{"compound": "Hf3Rh5/diamond (111) stack", "method": "r2SCAN with HSE06 band edges", "remark": "this method failed its lab check", "n-type barrier height [eV]": 4.09, "p-type barrier height [eV]": 1.21}